Computed values

| formula | symmetry | case | theory | remark | result |
|---|---|---|---|---|---|
| orthorhombic HoIrGe2 | Immm | at T = 300 K | r2SCAN meta-GGA | metallic, and in good metals electrons carry most of the heat; the lattice part leaves out scattering by electrons, so may be too high | lattice thermal conductivity (k_L) 4.6 W/m·K; isotopically pure lattice thermal conductivity 4.7 W/m·K; lattice thermal conductivity of a polycrystal with 100 nm grains 2.9 W/m·K; lattice thermal diffusivity 2.2 mm²/s; constant-volume heat capacity 2.11 MJ/(m³ K); C_v-weighted anharmonic phonon linewidth as % of frequency 0.88 |
| stannite-type Cu2ZnSiTe4 | - | at T = 300 K | r2SCAN+rVV10 | - | cubic anharmonicity of the forces at classical thermal amplitudes as a percentage of the harmonic term 21; percentage share of four-phonon interactions in the scattering of heat-conducting phonons 16; percent of lattice heat conduction due to interband phonon tunneling 1 |
| rhombohedral CsLiInBi | R3m | - | DFT (PBEsol) | - | theoretical density 5.335 g/cm^3; average distance from each atom to its closest neighbor 3.137 Å; unit-cell parameter a 4.820 Å; c-axis length 21.51 Å; ⟨d⟩ from the Li site to its 6 NNs 2.928 Å |
| monoclinic SrSn2S3 | P21/c | - | r2SCAN+rVV10 | - | minimum Sn–S interatomic distance 2.57 Å; minimum Sr–S interatomic distance 2.92 Å |
| a-TaGePbTiOx (Ta:Ge:Pb:Ti = 70:16:9:5) | - | - | r2SCAN meta-GGA | a learned potential made the glass | static dielectric constant ε_0 19.794 |
| monoclinic Ba5TbTe3 | Cm | - | r2SCAN meta-GGA | - | theoretical density 4.57 g/cm^3; energy relative to competing phases 193 meV/atom |
| orthorhombic Ba3PBr2 | Fddd | - | r2SCAN+rVV10 | - | average Bader charge of Ba 1.28 e; average Bader charge of P -1.99 e; average Bader charge of Br -0.92 e |
| ZrTeS4 | - | neutral missing Te atom (VTe) in a sheet, 36-atom supercell, elemental reference states | SevenNet-l3i5 (machine-learned potential) | - | energy of formation 2.58 eV |
| a-Ge–Sb–Se–S (32 at.% Ge, 20 at.% Sb, 28 at.% Se and 20 at.% S) | - | - | r2SCAN meta-GGA | a learned potential made the glass | static dielectric constant ε_0 20.070 |
| Be2GeSiAs4 | I-4 | Al on Si's site | r2SCAN with HSE06 band edges | - | (0/−1) defect level above the top of the valence band 0.04 eV; (0/−1) defect level below the bottom of the conduction band 1.21 eV |
| Sc2FeIr5B2 | P4/mbm | - | r2SCAN meta-GGA | - | avg. Bader vol. (Sc) 9.3 Å³; avg. Bader vol. (Fe) 9.9 Å³; avg. Bader vol. (Ir) 18.2 Å³; avg. Bader vol. (B) 6.5 Å³ |
| rhombohedral YNiRh2 | R-3m | - | r2SCAN meta-GGA | - | plasma energy 3.23 eV; RMS Fermi velocity 3.30 ×10⁵ m/s; electrical resistivity times electron MFP 16.3 ×10⁻¹⁶ Ω m²; smallest intraband plasma frequency 2.84 eV; Drude plasma energy (maximum over directions) 3.42 eV; electrical resistivity times electron mean free path (ρ·λ) for transport along the best axis 15.4 ×10⁻¹⁶ Ω m² |